First-principles data

| compound | symmetry | method | remark | result |
|---|---|---|---|---|
| tetragonal platinum indium phosphide (Pt8In2P) | P4/mmm | r2SCAN meta-GGA | - | avg. Bader vol. (Pt) 17.3 Å³; avg. Bader vol. (In) 12.8 Å³; avg. Bader vol. (P) 10.9 Å³ |
| tetragonal magnesium cadmium lead arsenide (MgCdPb2As4) | I-4 | TPSS | doubtful: it includes the strain energy of another functional's geometry | formation energy per atom -0.04 eV per atom |